Calculated properties

TiZrSnS6 (space group R3) by HSE06 => calculated lowest direct band-gap energy E_dir 1.742 eV